Q: What does r2SCAN give for BaMg<sub>9</sub>In<sub>3</sub> (C2/m, #12)?
A: The number of electrons outside the atoms per formula unit is 0.78.

Q: What does r²SCAN+rVV10 with HSE06 band edges give for the Ru(11-20)/PtSe<sub>2</sub> monolayer contact (remark: the sheet didn't stay whole; this method failed a lab check: a barrier's change between two contacts, against spectra)?
A: The n-type Schottky barrier is 1.673 eV and the p-type Schottky barrier is 0.068 eV.

Q: What does r2SCAN give for LuYO<sub>2</sub>(O<sub>2</sub>) (Cm, #8) (temp. 600 K)?
A: The median free path of the heat carriers is 23 nm, the median v<sub>g</sub> (heat carriers) is 3.0 km s⁻¹ and the median τ of heat-carrying phonons is 7.2 ps.

Task: estimate the r2SCAN result for monazite LaPO<sub>4</sub>.
Answer: lanthanum 5d occupation number per atom 1.0, occupied La 5d band centre relative to the VBM -3.15 eV, lanthanum 4f occupation number per atom 0.2, occupied La 4f band centre relative to the VBM -1.99 eV, phosphorus 3p occupation number per atom 1.0 and occupied P 3p band centre relative to the VBM -4.80 eV

Q: What does r²SCAN+rVV10 give for BaSrCuGe (R3m, #160)?
A: The reflection dip wavelength λ<sub>dip</sub> is 540 nm and the reflectance at the dip minimum is 37 %.

Q: What does HSE06 give for the (0001) surface of Y<sub>2</sub>Pd<sub>6</sub>B (R-3m, #166) (slab thickness = 4.6 Å)?
A: The calculated energy band gap is 0.0 eV.

Task: estimate the r²SCAN+rVV10 result for Ba<sub>2</sub>AgHfSe<sub>5</sub> (Cmc2<sub>1</sub>, #36).
Answer: calculated energy band gap 0.0 eV

Task: estimate the r²SCAN with HSE06 band edges result for the point defect Sr<sub>Ag</sub> in La<sub>2</sub>Ag<sub>2</sub>O<sub>2</sub>TeSe (P4mm, #99) (remark: further charges may be stable).
Answer: (-1/+1) CTL above the VBM 1.82 eV and (-1/+1) CTL below the CBM 0.23 eV